Crystal & Space group & Theory & Result \\
\hline
P-6m2 WN(0001) on P42/mbc SeO2(100) & - & r2SCAN+rVV10 & shortest interatomic distance across the interface 1.77 Å; interfacial dipole -1.34 eV \\
SnAg₂BaSe₂S₂ & C2, #5 & HSE06 hybrid DFT & calculated minimum direct band gap 1.54 eV; calculated band gap including spin-orbit coupling 1.12 eV; calculated minimum direct band gap with spin-orbit coupling 1.54 eV \\
scheelite-type TcAgO₄ & - & r2SCAN meta-GGA & Bader partial charge averaged over Ag sites 0.87 e; Bader partial charge averaged over Tc sites 2.59 e; Bader partial charge averaged over O sites -0.87 e \\
PuScNaCl₆ & P-31c, #163 & r2SCAN+U & heat of formation -2.31 eV/atom \\
Ge2S3Se & Pm & HSE06 hybrid DFT & calculated band-gap energy 0.82 eV \\
Ir₂NiCr & I4/mmm, #139 & r2SCAN meta-GGA & plasma energy ħω_p 5.73 eV; square root of the mean-square Fermi velocity 4.33 ×10⁵ m/s; ρλ 7.01 ×10⁻¹⁶ Ω m²; lowest plasma frequency ωp 5.32 eV; largest intraband plasma frequency 5.93 eV; ρ0λ along the best axis 6.61 ×10⁻¹⁶ Ω m² \\
Zn₁₀LaCa & Pmmm, #47 & r2SCAN meta-GGA & width of the hyperbolic region 0.00 eV; average imaginary part of the interband relative permittivity (800–2500 nm) 38 \\
Ni₅Fe & Amm2, #38 & r2SCAN + spin-orbit coupling & MAE/V 0.15 MJ/m³; magnetic anisotropy ΔE 0.0099 meV per magnetic atom; μ₀H_a 0.32 T; magnetic hardness parameter 0.37; theoretical maximum energy product 213 kJ/m³; spin magnetization μ₀M 1.15 T \\